Task: estimate the r²SCAN result for HfSn2ZrS8 (C2/m, #12).
Answer: conventional cell volume (24 atoms) 568.4 Å³ and volume per atom 23.68 Å³

Q: What does PBEsol give for TiSnO4 (P212121)?
A: The conventional cell volume (24 atoms) is 281.7 Å³.

Q: What does r²SCAN give for NaVO2F2 (P21, #4)?
A: The conventional cell volume is 151.8 Å³, the number of atoms in the cell is 12 and the volume per atom is 12.65 Å³.

Task: estimate the PBEsol+D3(BJ) result for CaMg3H4As4 (P2, #3).
Answer: conventional cell volume 203.6 Å³, number of formula units Z 1 and volume per atom 16.97 Å³

Q: What does vdW-DF3-opt2 give for alpha-spodumene (LiAlSi2O6)?
A: The conventional cell volume is 394.0 Å³ and the number of atoms in the cell is 40.

Q: What does r²SCAN give for Ni6CuAgAl4 (I4/mmm, #139)?
A: The conventional cell volume (Z = 2) is 286.4 Å³.

Task: estimate the r²SCAN result for LaPtAuAl2 (P4/nmm).
Answer: conventional cell volume (10 atoms) 201.6 Å³ and volume per atom 20.16 Å³

Q: What does MACE-MPA-0 (machine-learned potential) give for Cu2SnGeTe4 (I-42m, #121)?
A: The conventional cell volume is 509.6 Å³, the number of atoms in the cell is 16 and the volume per atom is 31.85 Å³.

Task: estimate the PBEsol result for Mg2Er (I41/amd, #141).
Answer: conventional cell volume (12 atoms) 312.3 Å³

Q: What does r²SCAN give for LaSc3Al4 (Pmma, #51)?
A: The conventional cell volume (Z = 2) is 342.2 Å³ and the volume per atom is 21.39 Å³.

Task: estimate the r²SCAN result for K2Al2Po3Te (Fmm2, #42).
Answer: conventional cell volume 1109 Å³ and number of atoms in the cell 32

Task: estimate the PET-OMAD-S (machine-learned potential) result for AgAuI2 (P3m1, #156).
Answer: conventional cell volume 132.1 Å³, number of atoms in the cell 4 and volume per atom 33.03 Å³

Q: What does PET-OMat-S (machine-learned potential) give for Sc2IrAg (Fm-3m, #225)?
A: The conventional cell volume (Z = 4) is 292.5 Å³.

Task: estimate the HSE06 result for Pb2AlNbO6 (Fm-3m, #225).
Answer: conventional cell volume 479.5 Å³, number of formula units Z 4 and volume per atom 11.99 Å³

Q: What does OFR2 give for Hf5ZrRh4Cu2 (I4/mmm, #139)?
A: The conventional cell volume is 402.8 Å³ and the number of formula units Z is 2.

Q: What does PBEsol give for CdFe2O4 (Imma)?
A: The conventional cell volume (Z = 4) is 317.1 Å³.